Computed values

Task: estimate the r2SCAN result for CaFeIn4 [Pmma].
Answer: mean Bader charge on calcium atoms 1.36 e, mean Bader charge on iron atoms -0.26 e and mean Bader charge on indium atoms -0.27 e

Q: What does r2SCAN+rVV10 give for Cs2Rb3TlCl6 [#12]?
A: The mean Bader charge on cesium atoms is 0.85 e, the mean Bader charge on rubidium atoms is 0.85 e, the mean Bader charge on thallium atoms is 0.73 e and the mean Bader charge on chlorine atoms is -0.83 e.

Task: estimate the r2SCAN result for CaCu5In7 [Imm2].
Answer: mean Bader charge on calcium atoms 1.33 e, mean Bader charge on copper atoms -0.25 e and mean Bader charge on indium atoms -0.01 e

Task: estimate the r2SCAN+U result for SrFeSn(PO4)3 [#148].
Answer: mean Bader charge on strontium atoms 1.73 e, mean Bader charge on iron atoms 2.09 e, mean Bader charge on tin atoms 2.77 e, mean Bader charge on phosphorus atoms 3.90 e and mean Bader charge on oxygen atoms -1.52 e

Q: What does r2SCAN give for PdAuSb [I4mm]?
A: The mean Bader charge on palladium atoms is -0.18 e, the mean Bader charge on gold atoms is -0.39 e and the mean Bader charge on antimony atoms is 0.57 e.

Task: estimate the r2SCAN result for BaO2 [P21/c].
Answer: mean Bader charge on barium atoms 1.58 e and mean Bader charge on oxygen atoms -0.79 e

Task: estimate the r2SCAN result for YbNi5Si3 [#62].
Answer: mean Bader charge on ytterbium atoms 1.48 e, mean Bader charge on nickel atoms -0.40 e and mean Bader charge on silicon atoms 0.17 e

Q: What does r2SCAN give for La2CoRu [#11]?
A: The mean Bader charge on lanthanum atoms is 1.17 e, the mean Bader charge on cobalt atoms is -0.83 e and the mean Bader charge on ruthenium atoms is -1.50 e.

Q: What does r2SCAN give for Mg(BF4)F [#15]?
A: The mean Bader charge on magnesium atoms is 1.81 e, the mean Bader charge on boron atoms is 2.53 e and the mean Bader charge on fluorine atoms is -0.87 e.

Q: What does r2SCAN give for La3AgSn3 [#12]?
A: The mean Bader charge on lanthanum atoms is 1.36 e, the mean Bader charge on silver atoms is -0.65 e and the mean Bader charge on tin atoms is -1.14 e.

Task: estimate the r2SCAN result for KCaBe2(BO3)2F [#163].
Answer: mean Bader charge on potassium atoms 0.87 e, mean Bader charge on calcium atoms 1.65 e, mean Bader charge on beryllium atoms 1.77 e, mean Bader charge on boron atoms 2.41 e, mean Bader charge on oxygen atoms -1.66 e and mean Bader charge on fluorine atoms -0.92 e

Task: estimate the r2SCAN result for La3Mn2Sn7 [Cmmm].
Answer: mean Bader charge on lanthanum atoms 1.43 e, mean Bader charge on manganese atoms 0.18 e and mean Bader charge on tin atoms -0.67 e

Q: What does r2SCAN+rVV10 give for C3H9Cl3N2Si [#14]?
A: The mean Bader charge on nitrogen atoms is -1.01 e, the mean Bader charge on hydrogen atoms is 0.03 e, the mean Bader charge on silicon atoms is 3.06 e, the mean Bader charge on carbon atoms is 0.33 e and the mean Bader charge on chlorine atoms is -0.77 e.

Task: estimate the r2SCAN result for Ca2Pd3Al [R-3m].
Answer: mean Bader charge on calcium atoms 1.34 e, mean Bader charge on palladium atoms -1.30 e and mean Bader charge on aluminum atoms 1.23 e

Task: estimate the r2SCAN+rVV10 result for Zn3Sb2(NH3)12S8·2NH3 [#2].
Answer: mean Bader charge on zinc atoms 1.18 e, mean Bader charge on antimony atoms 1.67 e, mean Bader charge on nitrogen atoms -1.19 e, mean Bader charge on hydrogen atoms 0.41 e and mean Bader charge on sulfur atoms -0.94 e

Q: What does r2SCAN give for YPtGa4 [#2]?
A: The mean Bader charge on yttrium atoms is 1.61 e, the mean Bader charge on platinum atoms is -1.37 e and the mean Bader charge on gallium atoms is -0.06 e.

Task: estimate the r2SCAN+rVV10 result for ordered LaSe1.75S0.25 [#1].
Answer: mean Bader charge on lanthanum atoms 1.85 e, mean Bader charge on selenium atoms -0.87 e and mean Bader charge on sulfur atoms -1.30 e

Task: estimate the r2SCAN result for Ti2VRh9 [#123].
Answer: mean Bader charge on titanium atoms 1.56 e, mean Bader charge on vanadium atoms 1.30 e and mean Bader charge on rhodium atoms -0.49 e

Q: What does r2SCAN+rVV10 give for Ba8Bi5I [#82]?
A: The mean Bader charge on barium atoms is 1.25 e, the mean Bader charge on bismuth atoms is -1.82 e and the mean Bader charge on iodine atoms is -0.88 e.

Q: What does r2SCAN+rVV10 give for Fr4InSbCl12 [P4/mmm]?
A: The mean Bader charge on francium atoms is 0.88 e, the mean Bader charge on indium atoms is 1.73 e, the mean Bader charge on antimony atoms is 2.34 e and the mean Bader charge on chlorine atoms is -0.63 e.

Task: estimate the r2SCAN result for Ca3Pt2Sb3 [#63].
Answer: mean Bader charge on calcium atoms 1.40 e, mean Bader charge on platinum atoms -1.35 e and mean Bader charge on antimony atoms -0.51 e

Task: estimate the r2SCAN+rVV10 result for C18H12AuS12 [#2].
Answer: mean Bader charge on gold atoms 0.35 e, mean Bader charge on carbon atoms -0.17 e, mean Bader charge on hydrogen atoms 0.04 e and mean Bader charge on sulfur atoms 0.19 e

Q: What does r2SCAN+rVV10 give for Rb4YI7 [C2/m]?
A: The mean Bader charge on rubidium atoms is 0.84 e, the mean Bader charge on yttrium atoms is 1.97 e and the mean Bader charge on iodine atoms is -0.76 e.

Task: estimate the r2SCAN+rVV10 result for Tl2ZnCl4 [P21/m].
Answer: mean Bader charge on thallium atoms 0.77 e, mean Bader charge on zinc atoms 1.14 e and mean Bader charge on chlorine atoms -0.67 e